crystal, symmetry, functional, result
Y3SbSe, Pnma, r2SCAN+rVV10, resistivity–mean free path product along the worst axis 80.9 ×10⁻¹⁶ Ω m²
rhombohedral intermetallic Zr₂FeIr₃, "R3̄m, no. 166", r²SCAN, resistivity–mean free path product along the worst axis 16.8 ×10⁻¹⁶ Ω m²
monoclinic As4 Hf1 Ni1 Pd3 Ti2, "Pm, no. 6", r²SCAN, resistivity–mean free path product along the worst axis 206 ×10⁻¹⁶ Ω m²
orthorhombic intermetallic TaNb₆Mo₅, "Cmmm, no. 65", r²SCAN, resistivity–mean free path product along the worst axis 9.47 ×10⁻¹⁶ Ω m²
orthorhombic intermetallic YAlSn, "Cmcm, no. 63", r²SCAN, resistivity–mean free path product along the worst axis 29.5 ×10⁻¹⁶ Ω m²
orthorhombic lanthanum telluride (LaTe₂), "Pma2, no. 28", r2SCAN+rVV10, resistivity–mean free path product along the worst axis 996 ×10⁻¹⁶ Ω m²
triclinic copper tantalum sulfide (CuTa₄S₈), "P1̄, no. 2", r2SCAN+rVV10, resistivity–mean free path product along the worst axis 275 ×10⁻¹⁶ Ω m²
orthorhombic lanthanum yttrium selenide (La₂YSe₃), "Fddd, no. 70", r2SCAN+rVV10, resistivity–mean free path product along the worst axis 16.0 ×10⁻¹⁶ Ω m²
orthorhombic lanthanum yttrium nickel silicide (LaYNi₂Si₄), "Amm2, no. 38", r²SCAN, resistivity–mean free path product along the worst axis 23.8 ×10⁻¹⁶ Ω m²
rhombohedral intermetallic Ca₃Au₄Sn, "R3̄m, no. 166", r²SCAN, resistivity–mean free path product along the worst axis 21.3 ×10⁻¹⁶ Ω m²
tetragonal intermetallic ScMg₃Ag₄, "P4/mmm, no. 123", r²SCAN, resistivity–mean free path product along the worst axis 11.9 ×10⁻¹⁶ Ω m²
monoclinic intermetallic FeNi₆Al₃, "P2₁/m, no. 11", r²SCAN, resistivity–mean free path product along the worst axis 18.9 ×10⁻¹⁶ Ω m²; degree of spin polarization of the current 56 %
CoRh5Ir2, I4/mmm, r²SCAN, resistivity–mean free path product along the worst axis 8.37 ×10⁻¹⁶ Ω m²
TaNbGe4, C2/m, r²SCAN, resistivity–mean free path product along the worst axis 19.5 ×10⁻¹⁶ Ω m²
La5Pd2Au2, Cmce, r²SCAN, resistivity–mean free path product along the worst axis 34.5 ×10⁻¹⁶ Ω m²
orthorhombic intermetallic Ti₃VZn₂, "Cmmm, no. 65", r²SCAN, resistivity–mean free path product along the worst axis 71.2 ×10⁻¹⁶ Ω m²